Simulation summary

Formula  Symmetry  Theory  Result
AuLiO2  C2/m, monoclinic  PBEsol  unit-cell volume 89.34 Å³; number of formula units Z 2
NaHoSe2  R-3m  r2SCAN+rVV10  unit-cell volume (hexagonal axes, 12 atoms) 297.2 Å³
CuW4Si7  P4mm, tetragonal  r2SCAN  volume of the unit cell (Z = 1) 161.5 Å³
Zr5Al11  P4mm  r2SCAN  cell volume (16 atoms) 283.8 Å³
NaBiSe2  I41/amd  r2SCAN+rVV10  cell volume (Z = 4) 414.4 Å³; volume per atom 25.90 Å³
OsLiF6  R-3, rhombohedral  SevenNet-0 (machine-learned potential)  unit-cell volume (hexagonal axes, 24 atoms) 340.1 Å³
YZnAsO  R-3m  r2SCAN+D3(BJ)-ATM  unit cell volume (hexagonal axes) 412.9 Å³; number of formula units Z 6
Mg2ZrPt3  P4/mmm  PBEsol  volume of the conventional unit cell 96.79 Å³; number of atoms in the cell 6
Sn2Au7Cs4  R-3m, rhombohedral  PBE  cell volume (hexagonal axes, 39 atoms) 1283 Å³
C2H6ClN3OS  P2_1/c, monoclinic  r2SCAN+rVV10  unit cell volume 595.3 Å³; number of atoms in the cell 56; volume per atom 10.63 Å³
FePbGeTaO6  F-43m, cubic  WC  unit cell volume 495.8 Å³; number of atoms in the cell 40; volume per atom 12.40 Å³
ZnAg3  Pm-3m, cubic  PET-OMAD-S (machine-learned potential)  unit cell volume 63.53 Å³; number of formula units Z 1
VSn2KBr8  P-1, triclinic  r2SCAN+U+rVV10  volume of the unit cell 379.2 Å³; number of formula units Z 1
SnCeBa2O6  P4/mmm, tetragonal  PBEsol  unit-cell volume (10 atoms) 156.3 Å³
In2AlPdRh2Zr3  Amm2, orthorhombic  r2SCAN  volume of the conventional unit cell 333.1 Å³; number of formula units Z 2
Mo2CoNiPt3  Cm  r2SCAN  unit cell volume (14 atoms) 196.7 Å³
Hf2ScKO6  Amm2, orthorhombic  SevenNet-l3i5 (machine-learned potential)  unit cell volume 280.0 Å³; number of atoms in the cell 20
TiV3  Fm-3m  HSE06  cell volume 223.0 Å³; number of atoms in the cell 16
Au3ZrSr2Sb4  P-4m2, tetragonal  AM05  unit-cell volume 254.6 Å³; number of atoms in the cell 10
Ba2TiSnO6  Fm-3m  PBEsol+U  unit-cell volume (Z = 4) 533.0 Å³; volume per atom 13.33 Å³
Hf2GeN2I4  Amm2, orthorhombic  r2SCAN+D4  unit cell volume 502.7 Å³; number of atoms in the cell 18; volume per atom 27.93 Å³
CuY2Mg  Cmmm, orthorhombic  r2SCAN  volume of the conventional unit cell 195.4 Å³; number of atoms in the cell 8; volume per atom 24.42 Å³
cubic STO  Pm-3m, cubic  CHGNet 0.3.0 (machine-learned potential)  unit cell volume 61.35 Å³; number of formula units Z 1
wurtzite ZnSe  P63mc  revPBE  cell volume V (Z = 2) 96.60 Å³; volume per atom 24.15 Å³